{"formula": "Ge5S2Se2Te", "sg": "R3m, #160", "xc": "PET-OMat-S (machine-learned potential)", "conventional cell volume (hexagonal axes) [Å³]": 710.4, "number of formula units Z": 3}
{"formula": "V-Fe-Co-Ni compound VFeCoNi", "sg": "Pmmm, #47", "xc": "DFT-r2SCAN", "unit-cell volume [Å³]": 45.20, "number of atoms in the cell": 4, "volume per atom [Å³]": 11.30}
{"formula": "calcium lanthanum nitride Ca2LaN2", "sg": "R-3m, #166", "xc": "rVV10", "cell volume V (hexagonal axes, Z = 3) [Å³]": 335.0, "volume per atom [Å³]": 22.33}
{"formula": "Sr2CdBr6", "sg": "P21/c", "xc": "r2SCAN+rVV10", "unit cell volume [Å³]": 543.2, "number of atoms in the cell": 18, "volume per atom [Å³]": 30.18}
{"formula": "lanthanum lutetium tantalum oxide LaLuTa2O8", "sg": "C2, #5", "xc": "r2SCAN+D3(BJ)", "unit cell volume [Å³]": 304.7, "number of atoms in the cell": 24, "volume per atom [Å³]": 12.70}
{"formula": "TaAlCSi", "sg": "R3m, #160", "xc": "revTPSS", "unit cell volume (hexagonal axes) [Å³]": 156.3, "number of atoms in the cell": 12}
{"formula": "hafnium zirconium carbide Hf3ZrC2", "sg": "C2/m, #12", "xc": "DFT-PBEsol", "conventional cell volume [Å³]": 388.5, "number of atoms in the cell": 24, "volume per atom [Å³]": 16.19}
{"formula": "FeNi2SbO6", "sg": "R3, #146", "xc": "r2SCAN+U", "unit cell volume (hexagonal axes, 30 atoms) [Å³]": 314.4}
{"formula": "zinc-blende SiGe", "xc": "PET-MAD-S 1.6 (machine-learned potential)", "cell volume [Å³]": 171.3, "number of atoms in the cell": 8}
{"formula": "Cs5Fe2MnO6", "sg": "I-42d", "xc": "PBE+U", "conventional cell volume (56 atoms) [Å³]": 1327}
{"formula": "CaCoPdGe2", "sg": "I-4m2", "xc": "DFT-HSE06", "volume of the conventional unit cell [Å³]": 182.9, "number of formula units Z": 2, "volume per atom [Å³]": 18.29}
{"formula": "magnesium nickel nitride MgNi3N", "sg": "Pm-3m, #221", "xc": "DFT-r2SCAN", "volume of the conventional unit cell [Å³]": 53.90, "number of atoms in the cell": 5}
{"formula": "sodium copper trifluoride", "sg": "Pnma, #62", "xc": "DFT-r2SCAN", "volume of the unit cell (20 atoms) [Å³]": 232.6}
{"formula": "tantalum chromium nitride Ta5CrN6", "sg": "P-31m, #162", "xc": "DFT-PBE", "unit cell volume (Z = 1) [Å³]": 126.4}
{"formula": "SrCaEr6Ir14Si14", "sg": "P4mm", "xc": "DFT-r2SCAN", "unit cell volume [Å³]": 605.9, "number of formula units Z": 1, "volume per atom [Å³]": 16.83}
{"formula": "ZnYAsO", "sg": "R-3m, #166", "xc": "DFT-r2SCAN", "cell volume V (hexagonal axes, 24 atoms) [Å³]": 417.6}
{"formula": "cadmium magnesium zinc sulfide Cd2Mg3ZnS6", "sg": "P1, #1", "xc": "DFT-PBEsol", "unit cell volume (Z = 1) [Å³]": 271.4}
{"formula": "strontium tin oxide Sr6Sn2O", "sg": "P-3m1, #164", "xc": "MACE-MPA-0 (machine-learned potential)", "cell volume (Z = 1) [Å³]": 285.5}
{"formula": "potassium mercury hydride KHgH3", "sg": "Pm-3m, #221", "xc": "DFT-PBEsol", "unit cell volume [Å³]": 66.07, "number of atoms in the cell": 5}
{"formula": "stillwellite-type strontium boroarsenate", "xc": "DFT-r2SCAN", "unit cell volume [Å³]": 299.5, "number of atoms in the cell": 24}
{"formula": "IBrCl2", "sg": "P-1, #2", "xc": "DFT (LDA)", "cell volume (Z = 2) [Å³]": 227.0, "volume per atom [Å³]": 28.37}
{"formula": "indium gallium selenide InGaSe2", "sg": "R3m, #160", "xc": "PBE+D3(BJ)", "volume of the conventional unit cell (hexagonal axes) [Å³]": 321.7, "number of atoms in the cell": 12}
{"formula": "alpha-zinc diphosphide", "xc": "r2SCAN+rVV10", "volume of the conventional unit cell (24 atoms) [Å³]": 466.6}
{"formula": "Cu3In2Sb4", "sg": "C2/m", "xc": "r2SCAN+rVV10", "unit cell volume (Z = 8) [Å³]": 1648, "volume per atom [Å³]": 22.89}